Simulation summary

Na2Al2SiS6 (Cc) by HSE06 -> calculated E_g 4.32 eV
tetragonal Sn3Rh4Sc (I4/mmm) by r2SCAN -> mean Sc Bader volume 10.0 Å3, mean Rh Bader volume 18.4 Å3, mean Sn Bader volume 16.5 Å3
tetragonal V2Mn2SrO8 (I41cd) by HSE06 -> highest Mn on-site moment magnitude within atom-centered spheres 4.13 Bohr magnetons
chalcopyrite SnZnN2 by PBEsol -> heat of formation -0.04 eV per atom
tetragonal HgMgSi2P4 (I-4) by HSE06 -> calculated direct gap E_g^dir 2.21 eV, calculated E_g^SOC 2.19 eV, calculated density 4.02 g/cm^3, E_hull (compound itself excluded from the hull) -5 meV atom⁻¹
a-Ba0.37Pb0.23Te0.4Ox by r²SCAN with HSE06's shift (remark: a learned potential made the glass) -> calculated band gap energy by the Tauc method 3.197 eV, refractive index at 633 nm 1.995
monoclinic TmDy2Rb3Te6 (C2/m) by r²SCAN+rVV10 -> CBM effective mass 0.48 mₑ
2H-CaGe2, conduction electrons by r²SCAN + spin-orbit coupling (remark: The undoped crystal's own electrons and holes change the coefficient by 10 μV/K or more up to 10²¹ per cm³ at 300 K, up to 10²¹ at 600 K and up to 10²¹ at 900 K, and the second set's often at heavier doping and lower temperature too. Those values hang on the overlap, and on giving electrons and holes the same relaxation time. r2SCAN can close a real gap. HSE06 gives these bands no gap) -> Seebeck coefficient at 300 K and a carrier concentration of 1e+18 cm⁻³ -42 μV K⁻¹, Seebeck coefficient at 300 K and a carrier concentration of 1e+19 cm⁻³ -42 μV K⁻¹, Seebeck coefficient at 300 K and a carrier concentration of 1e+20 cm⁻³ -44 μV K⁻¹, Seebeck coefficient at 300 K and a carrier concentration of 1e+21 cm⁻³ -37 μV K⁻¹
NbBO4 (100) deposited on tetragonal BaTiO3 (110) by r²SCAN+rVV10 -> interface separation energy 2.00 J/m^2, shortest distance across the interface 1.95 Å, interfacial dipole 1.80 eV
orthorhombic AuAgCa4N2 (Amm2) by r2SCAN -> zz component of the Ag electric-field-gradient tensor in its principal axis system 5.55 ×10²¹ V/m²
PtGeSe (010)/monoclinic Ga2O3 (100) heterojunction, fit 2 by r²SCAN+rVV10 with HSE06 band edges -> VBO (PtGeSe − Ga2O3) 1.85 eV, CBO (PtGeSe − Ga2O3) -1.42 eV
hexagonal Al4Y3Ge2 (P-62m) by r2SCAN -> modulus of rigidity 49.7 GPa, Young's modulus 124 GPa, Poisson's ratio (μ) 0.25, calculated density 4.73 g/cm^3, bulk modulus under hydrostatic loading 83.8 GPa, universal elastic anisotropy (A_U) 0.31